First-principles data

Task: estimate the CHGNet 0.3.0 (machine-learned potential) result for InAl3Sb4 [Fmmm] (remark: doubtful).
Answer: cell volume 819.2 Å³ and number of formula units Z 4